Calculated properties

[r2SCAN+U] alpha-manganese(II) sulfate: cell volume (24 atoms) = 291.4 Å³